Simulation summary

According to r²SCAN, chalcopyrite AlGaP2 has an energy relative to the P-4m2 structure of -0.61 meV/atom.